Calculated properties

With PBEsol, we obtain for Tl2YSr (Fm-3m) a unit-cell volume (Z = 4) of 463.0 Å³. Calculations on Pt3Ba (R-3m) with SOGGA11 yield a unit-cell volume (hexagonal axes) of 302.8 Å³ and a number of formula units Z of 3. Calculations on SrNiAuZn2 (Cmcm) with r2SCAN+rVV10 yield a unit-cell volume of 380.7 Å³ and a number of formula units Z of 4. Calculations on Pb4GaTaO8 (Cmmm) with r2SCAN yield a unit-cell volume of 402.2 Å³ and a number of atoms in the cell of 28. With HSE06, we obtain for SnZrO4 (Pc) a unit-cell volume of 140.8 Å³ and a number of formula units Z of 2. With r2SCAN, we obtain for Ni3CoFe5YSi4 (Ima2) a unit-cell volume (Z = 4) of 710.1 Å³. With PBEsol, we obtain for PbSr2Ba2GeS8 (Pm) a unit-cell volume of 378.7 Å³ and a number of formula units Z of 1. Calculations on SnNiP2O8 (Pmc21) with PBE+U yield a unit-cell volume of 291.4 Å³ and a number of formula units Z of 2. With r2SCAN+rVV10, we obtain for La4Sb2O (I4/mmm) a unit-cell volume of 402.8 Å³ and a number of atoms in the cell of 14. Calculations on In3Li5O4 (Pm) with SevenNet-l3i5 (machine-learned potential) (remark: doubtful: it relaxed to a cell whose proportions differ from the given one's by over 8%) yield a unit-cell volume of 183.0 Å³ and a number of atoms in the cell of 12. Calculations on A15 Ta with r2SCAN yield a unit-cell volume of 148.5 Å³ and a number of atoms in the cell of 8. Calculations on In3P2Sb (I-4m2) with r2SCAN yield a unit-cell volume of 343.7 Å³, a number of formula units Z of 2 and a volume per atom of 28.64 Å³.